Simulation summary

formula & symmetry & case & method & result \\
\hline
Pt$_2$B (platinum boride) & No. 58 & (110) surface, outermost layer Pt, subsurface Pt and 2 B & r²SCAN & change in distance of the outermost Pt atoms from the slab midplane on relaxation -0.19 Å \\
NaCuF$_3$ (sodium copper trifluoride) & No. 14 & (001) surface, outermost layer Na, subsurface F & r²SCAN & change in distance of the outermost Na atoms from the slab midplane on relaxation -0.21 Å \\
Ta$_5$Se$_2$ (tantalum selenide) & No. 139 & (001) surface, outermost layer Se, subsurface Ta & r²SCAN+rVV10 & change in distance of the outermost Se atoms from the slab midplane on relaxation 0.01 Å \\
Y5Sn3 & P63/mcm & (10-10) surface, ending in Sn over Y & r²SCAN & change in distance of the outermost Sn atoms from the slab midplane on relaxation -0.01 Å \\
SrPdF$_4$ (strontium palladium fluoride) & No. 140 & (112) surface, outermost layer F, subsurface 2 F & r²SCAN & change in distance of the outermost F atoms from the slab midplane on relaxation -0.10 Å \\
CsB$_3$O$_5$ (cesium triborate) & No. 19 & (001) surface, outermost layer half a plane of O, subsurface B, half a plane of O, O, Cs, B, B, O, O, O, O, B, B, Cs, O, 2 O, B, B, 2 O and O & r²SCAN & change in distance of the outermost O atoms from the slab midplane on relaxation -0.73 Å \\
SrCaSn2O6 & Pmn21 & (110) surface, ending in Sr (out of SrO) over O, O (out of SrO) and O & r²SCAN & change in distance of the outermost Sr atoms from the slab midplane on relaxation 0.00 Å \\
LaRhIrGe2 & P4/nmm & (101) surface, ending in half a plane of La over RhGe & r²SCAN & change in distance of the outermost La atoms from the slab midplane on relaxation -0.40 Å \\
Ag2NiCr3Se8 & R-3m & (0001) surface, ending in half a plane of Ni over Ag & r²SCAN & change in distance of the outermost Ni atoms from the slab midplane on relaxation -1.80 Å \\
BaSr$_2$Ga$_4$ intermetallic & No. 71 & (011) surface, outermost layer half a plane of Ba, subsurface Sr & r²SCAN & change in distance of the outermost Ba atoms from the slab midplane on relaxation -0.24 Å \\
Y6IrI10 & P-1 & (011) surface, ending in I over I (out of YI), I, Y (out of YI), Y and Y & r²SCAN+rVV10 & change in distance of the outermost I atoms from the slab midplane on relaxation 0.06 Å \\
Sc$_2$MoO$_6$ (scandium molybdenum oxide) & No. 136 & (110) surface, outermost layer O, subsurface 2 O & r²SCAN & change in distance of the outermost O atoms from the slab midplane on relaxation 0.14 Å \\
La$_3$Rh$_4$Ga$_2$Si$_2$ (lanthanum rhodium gallium silicide) & No. 71 & (100) surface, outermost layer La$_3$Rh$_4$Ga$_2$Si$_2$, subsurface La$_3$Rh$_4$Ga$_2$Si$_2$ & r²SCAN & change in distance of the outermost La atoms from the slab midplane on relaxation -0.10 Å; change in distance of the outermost Ga atoms from the slab midplane on relaxation 0.23 Å; change in distance of the outermost Si atoms from the slab midplane on relaxation -0.03 Å \\
MgRh$_6$Al$_5$ intermetallic & No. 71 & (011) surface, outermost layer half a plane of Mg, subsurface Rh & r²SCAN & change in distance of the outermost Mg atoms from the slab midplane on relaxation 0.07 Å \\
Gd3CoNi & C2/m & (100) surface, ending in Ni over Gd & r²SCAN & change in distance of the outermost Ni atoms from the slab midplane on relaxation -0.21 Å \\
La$_5$NiGa$_2$ intermetallic & No. 55 & (100) surface, outermost layer La, subsurface La and Ga & r²SCAN & change in distance of the outermost La atoms from the slab midplane on relaxation 0.06 Å \\